First-principles data

| formula | symmetry | theory | volume of the unit cell (8 atoms) [Å³] |
|---|---|---|---|
| Mn3Co2Al3 | P-6m2 | PBE | 108.6 |